{"compound": "monoclinic Si9O4N6", "space_group": "P21", "method": "r2SCAN meta-GGA", "magnetic moment per formula unit [μB]": 0.00}
{"compound": "orthorhombic BaZr6Pb", "space_group": "Cmcm", "method": "r2SCAN meta-GGA", "magnetic moment per formula unit [μB]": 0.00}
{"compound": "orthorhombic Ni2MoO5", "space_group": "Ama2", "method": "r2SCAN+U", "magnetic moment per formula unit [μB]": 0.00}
{"compound": "NiAs-type rhodium monotelluride", "method": "r2SCAN+D4", "magnetic moment per formula unit [μB]": 0.00}
{"compound": "HgRhPuO6", "space_group": "P-31c", "method": "r2SCAN meta-GGA", "magnetic moment per formula unit [μB]": 0.00}
{"compound": "monoclinic Mg10GdY", "space_group": "C2/m", "method": "PBEsol+U", "remark": "another spin order may be lower", "magnetic moment per formula unit [μB]": 7.56}
{"compound": "Sc3Fe2O7", "space_group": "Cm", "method": "r2SCAN meta-GGA", "magnetic moment per formula unit [μB]": 0.00}
{"compound": "orthorhombic RaSr2TeO6", "space_group": "Imm2", "method": "r2SCAN meta-GGA", "magnetic moment per formula unit [μB]": 0.00}
{"compound": "trigonal EuHf2N3", "space_group": "P-3m1", "method": "r2SCAN meta-GGA", "magnetic moment per formula unit [μB]": 6.91}
{"compound": "Y3NiGa3Si2", "space_group": "P-62m", "method": "r2SCAN meta-GGA", "magnetic moment per formula unit [μB]": 0.00}
{"compound": "trigonal PdCo2", "space_group": "P-3m1", "method": "DFT (PBEsol)", "magnetic moment per formula unit [μB]": 3.79}
{"compound": "monoclinic Mo3Nb2Cr3N8", "space_group": "Pm", "method": "r2SCAN meta-GGA", "remark": "not the ground state", "magnetic moment per formula unit [μB]": 7.08}
{"compound": "cubic niobium iron antimonide", "space_group": "F-43m", "method": "vdW-DF-cx", "magnetic moment per formula unit [μB]": 0.00}
{"compound": "B2 PtMn", "space_group": "Pm-3m", "method": "DFT (PBE)", "remark": "not the ground state", "magnetic moment per formula unit [μB]": 4.48}
{"compound": "monoclinic BiScSnO5", "space_group": "P21/c", "method": "r2SCAN+rVV10", "magnetic moment per formula unit [μB]": 0.00}
{"compound": "hexagonal Fe4PtNi", "space_group": "P6/mmm", "method": "r2SCAN meta-GGA", "remark": "another spin order may be lower", "magnetic moment per formula unit [μB]": 12.16}
{"compound": "monoclinic K4TaNb3O8F8", "space_group": "P2/c", "method": "r2SCANh", "magnetic moment per formula unit [μB]": 0.00}
{"compound": "tetragonal Sc2ZrRu3", "space_group": "P4/mmm", "method": "r2SCAN meta-GGA", "magnetic moment per formula unit [μB]": 0.00}
{"compound": "rhombohedral HgMnSe2", "space_group": "R3m", "method": "HSE06 hybrid DFT", "remark": "not the ground state", "magnetic moment per formula unit [μB]": 5.0}
{"compound": "monoclinic Y2TaReN6", "space_group": "C2", "method": "r2SCAN meta-GGA", "magnetic moment per formula unit [μB]": 0.00}
{"compound": "trigonal Li4Mg2Pt3Ge3", "space_group": "P3m1", "method": "r2SCAN meta-GGA", "magnetic moment per formula unit [μB]": 0.00}
{"compound": "Li4FeW2SbO12", "space_group": "P1", "method": "r2SCAN+U", "magnetic moment per formula unit [μB]": 0.00}
{"compound": "urusovite CuAlO(AsO4)", "method": "r2SCAN meta-GGA", "magnetic moment per formula unit [μB]": 0.00}
{"compound": "CaCrCoC2", "space_group": "I-4m2", "method": "r2SCAN+rVV10", "remark": "another spin order may be lower", "magnetic moment per formula unit [μB]": 1.38}